DFT results

| Formula | Symmetry | Theory | Result |
|---|---|---|---|
| ordered Ge2ZnO2Br1.5Cl0.5 | P1 | r²SCAN+rVV10 | cell volume 257.8 Å³; number of atoms in the cell 14; volume per atom 18.42 Å³ |
| Cs3Co3FeO8 (cesium cobalt iron oxide) | P-4 | r²SCAN+U | cell volume V (15 atoms) 285.5 Å³ |